DFT results

We ran r²SCAN on W4OsC3 (space group R-3m) and found that its net magnetic moment per formula unit is 0.00 μB.
We ran LDA on Pd<sub>7</sub>Co (space group Fm-3m, No. 225) and found that its total magnetic moment is 4.15 μB/formula unit.